Crystal  Space group  Method  Result
monoclinic MgSnZn2O4  Pm, #6  PBEsol  unit cell volume (8 atoms) 107.0 Å³; volume per atom 13.38 Å³
rhombohedral CoNiSi4  R-3m, #166  r2SCAN  unit cell volume (hexagonal axes) 227.6 Å³; number of atoms in the cell 18